RbSCN (rubidium thiocyanate) [Pnma, #62] by r²SCAN+rVV10 => avg. Bader charge (Rb) 0.87 e, avg. Bader charge (C) 0.51 e, avg. Bader charge (N) -1.45 e, avg. Bader charge (S) 0.07 e
Sc2FePt3Si4 [P-4m2, #115] by DFT (r2SCAN) => avg. Bader charge (Sc) 1.67 e, avg. Bader charge (Fe) 0.11 e, avg. Bader charge (Pt) -2.24 e, avg. Bader charge (Si) 0.81 e
CaTeO4 (calcium tellurate) [P2_1/c, #14] by DFT (r2SCAN) => avg. Bader charge (Ca) 1.64 e, avg. Bader charge (Te) 3.43 e, avg. Bader charge (O) -1.27 e
YAlO3 (yttrium monoaluminate) [Pnma, #62] by DFT (r2SCAN) => avg. Bader charge (Y) 2.24 e, avg. Bader charge (Al) 2.59 e, avg. Bader charge (O) -1.61 e
C10H8FNO4 [P-1] by r²SCAN+rVV10 => avg. Bader charge (C) 0.29 e, avg. Bader charge (H) 0.10 e, avg. Bader charge (O) -0.82 e, avg. Bader charge (N) 0.32 e, avg. Bader charge (F) -0.69 e
C15H10N4 [P-1, #2] by r²SCAN+rVV10 => avg. Bader charge (C) 0.29 e, avg. Bader charge (N) -1.24 e
Cu4Zn4Al [I4/mmm] by DFT (r2SCAN) => avg. Bader charge (Cu) -0.22 e, avg. Bader charge (Zn) -0.06 e, avg. Bader charge (Al) 1.12 e
HoIrGe2 [Immm, #71] by DFT (r2SCAN) => avg. Bader charge (Ho) 1.67 e, avg. Bader charge (Ir) -1.39 e, avg. Bader charge (Ge) -0.14 e
Zn2NI [Pnma, #62] by DFT (r2SCAN) => avg. Bader charge (Zn) 1.03 e, avg. Bader charge (N) -1.46 e, avg. Bader charge (I) -0.60 e
Ca2In5Sn [Pbam, #55] by DFT (r2SCAN) => avg. Bader charge (Ca) 1.30 e, avg. Bader charge (In) -0.38 e, avg. Bader charge (Sn) -0.73 e
Sr2AgAu3In4 [P-4m2] by DFT (r2SCAN) => avg. Bader charge (Sr) 1.45 e, avg. Bader charge (Ag) -0.47 e, avg. Bader charge (Au) -1.18 e, avg. Bader charge (In) 0.28 e
Ba8As5F [I-4] by r²SCAN+rVV10 => avg. Bader charge (Ba) 1.27 e, avg. Bader charge (As) -1.85 e, avg. Bader charge (F) -0.91 e
C10H22Cl4Cu2N2 [P2_1/c, #14] by r²SCAN+rVV10 => avg. Bader charge (N) -1.11 e, avg. Bader charge (H) 0.12 e, avg. Bader charge (Cu) 0.58 e, avg. Bader charge (C) 0.13 e, avg. Bader charge (Cl) -0.68 e
Eu3Pt2 [R-3] by DFT (r2SCAN) => avg. Bader charge (Eu) 1.16 e, avg. Bader charge (Pt) -1.74 e
MgV3O8 [P21/c] by r²SCAN+U => avg. Bader charge (Mg) 1.78 e, avg. Bader charge (V) 2.28 e, avg. Bader charge (O) -1.08 e
MnNi6Al [P4/mmm, #123] by DFT (r2SCAN) => avg. Bader charge (Mn) 0.69 e, avg. Bader charge (Ni) -0.45 e, avg. Bader charge (Al) 2.04 e
AcPuN2Br [P21/m] by DFT (r2SCAN) => avg. Bader charge (Ac) 2.05 e, avg. Bader charge (Pu) 1.97 e, avg. Bader charge (N) -1.60 e, avg. Bader charge (Br) -0.81 e
Ta3TeI7 [P63mc] by r²SCAN+rVV10 => avg. Bader charge (Ta) 1.27 e, avg. Bader charge (Te) -0.53 e, avg. Bader charge (I) -0.47 e
BiInS2 [R-3m, #166] by r²SCAN+rVV10 => avg. Bader charge (Bi) 0.51 e, avg. Bader charge (In) 1.44 e, avg. Bader charge (S) -0.98 e
Sc6Ni5Sn [Cmmm, #65] by DFT (r2SCAN) => avg. Bader charge (Sc) 1.48 e, avg. Bader charge (Ni) -1.49 e, avg. Bader charge (Sn) -1.39 e
RaSc2F8 [C2/m, #12] by DFT (r2SCAN) => avg. Bader charge (Ra) 1.79 e, avg. Bader charge (Sc) 2.28 e, avg. Bader charge (F) -0.79 e
La2Ni4PtSb3 [P-4m2] by DFT (r2SCAN) => avg. Bader charge (La) 1.58 e, avg. Bader charge (Ni) -0.30 e, avg. Bader charge (Pt) -0.94 e, avg. Bader charge (Sb) -0.34 e
Ca2PtScO6 [P21/c] by DFT (r2SCAN) => avg. Bader charge (Ca) 1.61 e, avg. Bader charge (Pt) 1.82 e, avg. Bader charge (Sc) 2.08 e, avg. Bader charge (O) -1.18 e
LiAgCo2F8 [Cmmm, #65] by r²SCAN+U => avg. Bader charge (Li) 0.93 e, avg. Bader charge (Ag) 1.05 e, avg. Bader charge (Co) 1.90 e, avg. Bader charge (F) -0.72 e
KTlS [P21/m] by r²SCAN+rVV10 => avg. Bader charge (K) 0.79 e, avg. Bader charge (Tl) 0.38 e, avg. Bader charge (S) -1.17 e
Ba2Pd6GaAl [R-3m, #166] by DFT (r2SCAN) => avg. Bader charge (Ba) 1.33 e, avg. Bader charge (Pd) -0.80 e, avg. Bader charge (Ga) 0.32 e, avg. Bader charge (Al) 1.83 e
LaPdAuSn2 [P2_1/m, #11] by DFT (r2SCAN) => avg. Bader charge (La) 1.62 e, avg. Bader charge (Pd) -0.84 e, avg. Bader charge (Au) -1.20 e, avg. Bader charge (Sn) 0.21 e
MgNiSn3 [Cmmm, #65] by DFT (r2SCAN) => avg. Bader charge (Mg) 1.52 e, avg. Bader charge (Ni) -0.72 e, avg. Bader charge (Sn) -0.27 e
C6H6F4N4O8 [P2_1/c, #14] by r²SCAN+rVV10 => avg. Bader charge (C) 1.29 e, avg. Bader charge (H) 0.28 e, avg. Bader charge (O) -0.82 e, avg. Bader charge (N) -0.04 e, avg. Bader charge (F) -0.67 e
LiSrTiF6 [Cc, #9] by r²SCAN+U => avg. Bader charge (Li) 0.92 e, avg. Bader charge (Sr) 1.76 e, avg. Bader charge (Ti) 2.20 e, avg. Bader charge (F) -0.81 e
Sb3AsS6 [Pmc2_1, #26] by r²SCAN+rVV10 => avg. Bader charge (Sb) 1.28 e, avg. Bader charge (As) 0.91 e, avg. Bader charge (S) -0.79 e
LaFePdSb2 [P21/m] by DFT (r2SCAN) => avg. Bader charge (La) 1.58 e, avg. Bader charge (Fe) 0.03 e, avg. Bader charge (Pd) -0.61 e, avg. Bader charge (Sb) -0.50 e